Calculated properties

HSE06 with r2SCAN's spin-orbit shift gives MoSe2/Cu2WS4 bilayer a computed E_g(Cu2WS4) of 2.48 eV and a computed E_g(MoSe2) of 1.79 eV.

HSE06 with r2SCAN's spin-orbit shift predicts that MgAl2S4/In2Se3-oct bilayer (remark: unreliable, as it has next to no gap) has a computed E_g(In2Se3-oct) of 1.50 eV and a computed E_g(MgAl2S4) of 3.02 eV.

HSE06 with r2SCAN's spin-orbit shift gives Mo0.25W0.75Se2 on Bi2Se3 (remark: unreliable, as it has next to no gap) a computed E_g(Bi2Se3) of 0.915 eV and a computed E_g(Mo0.25W0.75Se2) of 1.74 eV.

HSE06 with r2SCAN's spin-orbit shift predicts that MgPSe3/In2Se3-down bilayer has a computed E_g(In2Se3-down) of 1.50 eV and a computed E_g(MgPSe3) of 3.04 eV.

HSE06 with r2SCAN's spin-orbit shift predicts that WSi2N4/Mo0.5W0.5Te2 bilayer has a computed E_g(Mo0.5W0.5Te2) of 1.286 eV and a computed E_g(WSi2N4) of 2.730 eV.

HSE06 with r2SCAN's spin-orbit shift gives MoSe2 on phosphorene a computed E_g(phosphorene) of 1.55 eV and a computed E_g(MoSe2) of 1.79 eV.

HSE06 with r2SCAN's spin-orbit shift predicts that Mo0.5W0.5S2 on WSeS has a computed E_g(WSeS) of 1.90 eV and a computed E_g(Mo0.5W0.5S2) of 2.05 eV.

HSE06 with r2SCAN's spin-orbit shift gives ScOBr on GaS a computed E_g(GaS) of 3.30 eV and a computed E_g(ScOBr) of 4.83 eV.

HSE06 with r2SCAN's spin-orbit shift predicts that WSTe/GeSe bilayer has a computed E_g(GeSe) of 1.82 eV and a computed E_g(WSTe) of 1.65 eV.

HSE06 with r2SCAN's spin-orbit shift predicts that GeH/HfS2 bilayer (remark: unreliable, as it has next to no gap) has a computed E_g(HfS2) of 2.007 eV and a computed E_g(GeH) of 1.952 eV.

HSE06 with r2SCAN's spin-orbit shift predicts that YOBr on MoS2 has a computed E_g(MoS2) of 2.07 eV and a computed E_g(YOBr) of 5.89 eV.

HSE06 with r2SCAN's spin-orbit shift predicts that antimonene/In2Se3-tet bilayer has a computed E_g(In2Se3-tet) of 1.50 eV and a computed E_g(antimonene) of 1.47 eV.